Compound & Symmetry & Theory & Result \\
\hline
monoclinic Th$_{2}$AcLaSb$_{4}$ & P2/m & r2SCAN+rVV10 & cell volume 273.5 Å³; number of formula units Z 1 \\
scheelite-type europium(II) tungstate & - & DFT (r2SCAN) & cell volume 339.6 Å³; number of atoms in the cell 24; volume per atom 14.15 Å³ \\
monoclinic AuRb$_{4}$I$_{2}$Cl & P2/m & DFT (PBEsol) & cell volume 343.0 Å³; number of formula units Z 1 \\
rhombohedral Al$_{2}$LuYO$_{6}$ & R3 & DFT (PBEsol) & cell volume (hexagonal axes) 333.8 Å³; number of formula units Z 3 \\
FeCu2In4 & Fmmm & DFT (r2SCAN) & cell volume 515.1 Å³; number of atoms in the cell 28 \\
Hg6Si2O7 & C2/m & DFT (PBE) & cell volume (30 atoms) 548.4 Å³; volume per atom 18.28 Å³ \\
AlGaIn₂Ca & I4̄m2 & PET-OMAD-S (machine-learned potential) & cell volume (Z = 2) 239.1 Å³ \\
rhombohedral CdCs$_{4}$P$_{2}$ & R$\bar{3}$m & r2SCAN+rVV10 & cell volume (hexagonal axes, 21 atoms) 927.6 Å³ \\
orthorhombic Y$_{4}$La & Cmmm & hybrid DFT (HSE06) & cell volume 346.8 Å³; number of formula units Z 2 \\
rhombohedral ZrTi$_{2}$SrO$_{6}$ & R32 & SevenNet-l3i5 (machine-learned potential) & cell volume (hexagonal axes) 356.7 Å³; number of atoms in the cell 30; volume per atom 11.89 Å³ \\
MnAg2Sn & Fm-3m & DFT (r2SCAN) & cell volume (16 atoms) 295.7 Å³ \\
cubic zinc monoxide & F$\bar{4}$3m & SCAN & cell volume 94.54 Å³; number of formula units Z 4 \\
CsKIn2F6 & R3 & DFT (PBEsol) & cell volume (hexagonal axes, 30 atoms) 581.9 Å³; volume per atom 19.40 Å³ \\
monoclinic VLiRb$_{2}$Cl$_{6}$ & C2/m & r2SCAN+U & cell volume 1006 Å³; number of atoms in the cell 40 \\
TiNi2Cu & I-4m2 & r2SCAN+rVV10 & cell volume 93.08 Å³; number of atoms in the cell 8 \\
LiSbTeO6 & P312 & optB86b-vdW & cell volume (Z = 1) 111.1 Å³; volume per atom 12.34 Å³ \\